Simulation summary

r²SCAN+D4 predicts that alpha-Zn2V2O7 has a maximum M2 (longitudinal acoustic mode) of 26.03 10⁻¹⁵ s³/kg, a largest Brillouin scattering figure of merit n⁷p²/ρv of 700.3 10⁻⁹ m² s/kg, a pressure dependence of the mean index of refraction d⟨n⟩/dP of 18.41 10⁻³ per GPa and a max. stress optical coefficient (SOC) of 11.6 per TPa.
r²SCAN+rVV10 predicts that Al2Si2O7 (space group C2/c) has a maximum M2 (longitudinal acoustic mode) of 0.39 10⁻¹⁵ s³/kg, a largest Brillouin scattering figure of merit n⁷p²/ρv of 22.0 10⁻⁹ m² s/kg, a pressure dependence of the mean index of refraction d⟨n⟩/dP of 1.22 10⁻³ per GPa and a max. stress optical coefficient (SOC) of 2.32 per TPa.
r²SCAN+rVV10 gives matlockite-type SrClF a maximum M2 (longitudinal acoustic mode) of 1.96 10⁻¹⁵ s³/kg, a largest Brillouin scattering figure of merit n⁷p²/ρv of 67.0 10⁻⁹ m² s/kg, a pressure dependence of the mean index of refraction d⟨n⟩/dP of 6.47 10⁻³ per GPa and a max. stress optical coefficient (SOC) of 2.80 per TPa.